DFT results

GeIr4Si3 (#6)
functional: r²SCAN
unscreened Drude ħω_p: 4.32 eV
lowest unscreened intraband plasma energy over electric-field directions: 2.36 eV
energy of the lowest-lying plasmon: 22.52 eV
solar energy absorption of an opaque layer: 55 %
daylight transmission at 10 nm thickness: 39 %
bandwidth of hyperbolic dispersion: 0.52 eV

Ge3Sn (P-3m1)
functional: r²SCAN
remark: metallic, and in good metals electrons carry most of the heat; the lattice part leaves out scattering by electrons, so may be too high
lowest zone-centre optic mode frequency (negative when imaginary): 40.27 1/cm
isotropic average of the lattice thermal conductivity tensor at 300 K: 23.26 W/mK
in-plane (⊥ c) lattice thermal conductivity at 300 K: 26.05 W/mK
κ_L along the c axis at 300 K: 17.70 W/mK
average lattice thermal conductivity of the isotopically pure crystal at 300 K: 25.49 W/mK

Ba2PdCuN (barium palladium copper nitride) (#123)
functional: r²SCAN
remark: metallic, and in good metals electrons carry most of the heat
B/G ratio: 2.08
v_l: 3.86 km s⁻¹
v_t: 2.09 km s⁻¹
Debye sound velocity v_D: 2.33 km s⁻¹
Debye temperature: 242 K
κ_L,min: 0.54 W/mK

AgBSe2 (P-1)
functional: HSE06
calculated monolayer bandgap E_g: 2.39 eV

La4RuRh intermetallic (#15)
functional: r²SCAN
Ru-site V_zz: 4.18 ×10²¹ V/m²
Ru quadrupolar asymmetry parameter η_Q: 0.25
modulus of the ruthenium nuclear quadrupole coupling e²Qq/h: 46.5 MHz
highest ν_NQR(Ru): 13.8 MHz
Rh-site V_zz: 3.63 ×10²¹ V/m²
Rh quadrupolar asymmetry parameter η_Q: 0.77

TaSi (tantalum silicide) (#63)
functional: HSE06
lowest zone-centre optic mode frequency (negative when imaginary): 146.2 1/cm

CaCl6SbTl (#149), (11-20) face, 10.5 Å thick
functional: SevenNet-l3i5 (machine-learned potential)
surface energy: 0.14 J/m2

CaLuLiS3 (calcium lutetium lithium sulfide) (#12)
functional: WC
calculated E_g^dir: 1.691 eV

CoO4Sb2 (#84)
functional: r2SCAN+U
effective mass of holes in the a–b plane: 12 m₀
hole effective mass along the c axis: 4.2 m₀

ZrTi3In2N2 (zirconium titanium indium nitride) (#156)
functional: r²SCAN
average Bader charge of Zr: 1.29 e
average Bader charge of Ti: 1.44 e
average Bader charge of In: -0.86 e
average Bader charge of N: -1.95 e

Ba2LaBiO6 (barium lanthanum bismuth oxide) (#12), Mn_Bi center, at the defect's most favorable μ limit
functional: r2SCAN with HSE06 band edges
remark: further charges may be stable
defect formation energy ΔH_D,q (q = -2, E_F = E_V): 6.24 eV
defect formation energy ΔH_D,q (q = -3, E_F = E_V): 9.42 eV

orthorhombic perovskite CaO3Ti, face: (0 1 0), atoms: as cut
functional: a search for surface states (r2SCAN)
calculated surface bandgap E_g: 1.58 eV